First-principles data

formula; space group; method; Rb 4p orbital occupancy per atom; band center ε_4p − E_VBM of occupied Rb states [eV]; K 3p orbital occupancy per atom; band center ε_3p − E_VBM of occupied K states [eV]; Se 4p orbital occupancy per atom; band center ε_4p − E_VBM of occupied Se states [eV]
KRbSSe; P3m1, trigonal; r²SCAN+rVV10; 6.0; -10.95; 6.0; -13.42; 4.8; -1.73